{"compound": "TaVO4", "space_group": "I41md", "system": "gap: own, wavelength: 633, thickness: 200", "method": "r2SCAN+U+rVV10 with independent particles and r2SCAN+U+rVV10's gap", "spread in the absorption edge across light polarizations [eV]": 0.17, "linear absorption coefficient at a wavelength of 633 nm [per μm]": 5.09, "photovoltaic efficiency limit for an absorber thickness of 200 nm [%]": 21.1, "IPA optical dielectric constant": 6.10}
{"compound": "dysprosium fluorosulfide (DySF)", "space_group": "P4/nmm", "method": "r2SCAN+rVV10 with independent particles and HSE06's gap", "spread in the absorption edge across light polarizations [eV]": 1.20, "IPA optical dielectric constant": 5.40, "photovoltaic efficiency limit for an absorber thickness of 500 nm [%]": 9.9, "linear absorption coefficient at a wavelength of 589 nm [per μm]": 0.00}